When rhombohedral CaLaOsAl [#160] is calculated with DFT (r2SCAN), the net magnetic moment is 0.00 μB per formula unit. We ran DFT (PBEsol) on L10 FeNi [#123] and found that its net magnetic moment is 3.14 μB/formula unit. When trigonal CaMn2Bi2 [#164] is calculated with DFT (r2SCAN), the total magnetic moment is 0.00 μB per formula unit. When trigonal V2SnPtS8 [#156] is calculated with optB88-vdW (remark: another spin order may be lower), the total magnetic moment is 2.03 μB/formula unit. When orthorhombic TlAgCdTe2 [#62] is calculated with r²SCAN+rVV10, the magnetic moment per formula unit is 0.00 μB. We ran DFT (PBE) on ZrCoH3 [Cmcm] (remark: other calculations of this phase find no net moment) and found that its total spin moment is 0.70 μB per formula unit. We ran DFT (r2SCAN) on YbCuAl2 [R-3m] and found that its total spin moment is 0.00 μB/formula unit. We ran DFT (PBEsol) on MnCo [Pm-3m] and found that its total magnetic moment is 4.00 μB per formula unit. When tetragonal FeNiP [#129] is calculated with DFT-LDA (remark: other calculations of this phase find no net moment), the net magnetic moment per f.u. is 0.96 μ_B. When monoclinic GdTiNbO6 (gadolinium titanium niobate) [#14] is calculated with DFT (r2SCAN), the magnetic moment is 0.00 μB per formula unit. When NaSbTe2 [R-3m] is calculated with DFT (r2SCAN), the total magnetic moment is 0.00 μB/formula unit. We ran PBEsol+SOC on TiRuAl2 [Fm-3m] and found that its total spin moment is 0.42 μB per formula unit. We ran LAK on LiMgP [P-43m] and found that its magnetic moment is 0.00 μB per formula unit. We ran DFT (PBEsol) on tetragonal MnZn3Te4 [#111] and found that its net moment per formula unit is 0.00 μB. We ran DFT (r2SCAN) on triclinic La4Fe3O12 [#2] and found that its magnetic moment is 4.00 μB/formula unit. We ran DFT (r2SCAN) on trigonal MgNi11 [#164] and found that its total magnetic moment is 7.17 μB per formula unit.